Ti2WIn [P4/mmm] by PBEsol+DMFT -> electronic specific heat coefficient 6.964 mJ/(mol K²)
Na2CuF4 [P21/c, no. 14] by r²SCAN -> vibrational entropy at 50 K 11.2 J/(mol K), vibrational entropy at 100 K 46.9 J/(mol K), vibrational entropy at 200 K 121.1 J/(mol K), vibrational entropy at 298 K 179.2 J/(mol K), vibrational entropy at 600 K 292.6 J/(mol K), vibrational entropy at 1000 K 379.4 J/(mol K)
barium platinate (BaPtO3) [Cmcm, no. 63] by PET-OMAD-S (machine-learned potential) -> lowest optical phonon frequency at Γ (imaginary shown as negative) 79.42 cm-1, mean coefficient of linear thermal expansion at T = 300 K 7.956 10⁻⁶/K, Grüneisen γ(300 K) 1.445, constant-pressure heat capacity at 300 K 101.50 J/(mol K), S_298.15 113.25 J/(mol K)
Rb6Sn5I6F10 [C2/m, no. 12] by r2SCAN+rVV10 -> molar heat capacity at constant volume at 50 K 346 J/(mol K), molar heat capacity at constant volume at 100 K 494 J/(mol K), molar heat capacity at constant volume at 200 K 599 J/(mol K), molar heat capacity at constant volume at 298 K 634 J/(mol K), molar heat capacity at constant volume at 600 K 664 J/(mol K), molar heat capacity at constant volume at 1000 K 670 J/(mol K)
cobalt monoboride (CoB) [Pnma, no. 62] by r2SCAN, harmonic -> high-to-low edge ratio of the lowest-lying vibrational band gap at the r2SCAN level (1 if no gap opens) 1.31, zero-point energy EZP from r2SCAN phonons 77.7 meV/atom, entropy of lattice vibrations at 298 K at the r2SCAN level 29.6 J/(mol K) [observed: standard entropy 30.6 J/(mol K) (298 K)]
MgCu6Al8 [R-3] by r²SCAN -> energy above hull (E_hull) 35 meV/atom, atomization energy per atom 3.78 eV/atom, density of states at the Fermi level 0.25 per eV per atom, bare Sommerfeld coefficient 8.7 mJ/(mol K²), volumetric mass density 4.65 g/cm³
Zr2FeGa8 [P4/mmm] by r²SCAN -> energy above hull (E_hull) 19 meV/atom, atomization energy per atom 3.91 eV/atom, density of states at the Fermi level 0.46 per eV per atom, bare Sommerfeld coefficient 11.9 mJ/(mol K²), volumetric mass density 7.30 g/cm³
In2SnSe [I-42d] by PET-OMAD-S (machine-learned potential) -> lowest optical phonon frequency at Γ (imaginary shown as negative) 31.53 cm-1, mean coefficient of linear thermal expansion at T = 300 K 7.130 10⁻⁶/K, Grüneisen γ(300 K) 0.677, constant-pressure heat capacity at 300 K 97.24 J/(mol K), S_298.15 184.08 J/(mol K)
CaCuF5 [C2/c, no. 15] by r²SCAN -> molar heat capacity at constant volume at 50 K 28.7 J/(mol K), molar heat capacity at constant volume at 100 K 72.1 J/(mol K), molar heat capacity at constant volume at 200 K 124.6 J/(mol K), molar heat capacity at constant volume at 298 K 147.0 J/(mol K), molar heat capacity at constant volume at 600 K 166.6 J/(mol K), molar heat capacity at constant volume at 1000 K 171.5 J/(mol K)
tin triphosphide (SnP3) [R-3m, no. 166] by r²SCAN -> atomization energy per atom 3.38 eV/atom, density of states at the Fermi level 0.21 per eV per atom, bare Sommerfeld coefficient 2.00 mJ/(mol K²), volumetric mass density 4.13 g/cm³, SOC-corrected formation energy -0.022 eV/atom [observed: density 4.1 g/cm³ (273 K)]
Mn2NiPt5 [Pbam, no. 55] by r²SCAN -> energy above hull (E_hull) 1 meV/atom, atomization energy per atom 5.43 eV/atom, density of states at the Fermi level 0.50 per eV per atom, bare Sommerfeld coefficient 9.52 mJ/(mol K²), volumetric mass density 16.47 g/cm³, SOC-corrected formation energy -0.471 eV/atom
LuNi5 [P6/mmm], +3% uniaxial strain along [0001], other dimensions held by PBEsol+DMFT -> electronic specific heat coefficient 43.566 mJ/(mol K²)
Am2ZrTiO6 [I4/m, no. 87] by r2SCAN+U -> energy above hull (E_hull) 27 meV/atom, density of states at the Fermi level 0.08 per eV per atom, bare Sommerfeld coefficient 1.9 mJ/(mol K²), volumetric mass density 9.30 g/cm³, SOC-corrected formation energy -3.390 eV/atom
HfP2O6F2 [P-3m1] by r2SCAN+rVV10 -> vibrational entropy at 50 K 24 J/(mol K), vibrational entropy at 100 K 65 J/(mol K), vibrational entropy at 200 K 145 J/(mol K), vibrational entropy at 298 K 210 J/(mol K), vibrational entropy at 600 K 358 J/(mol K), vibrational entropy at 1000 K 484 J/(mol K)
GeHf3O8 [P2/m, no. 10] by r²SCAN -> lowest optical phonon frequency at Γ (imaginary shown as negative) 89.26 cm-1, constant-pressure heat capacity at 300 K 226.0 J/(mol K), S_298.15 230.8 J/(mol K)
Ti2Zn3Al3 [Pmmm, no. 47] by PBEsol+DMFT -> electronic specific heat coefficient 8.064 mJ/(mol K²)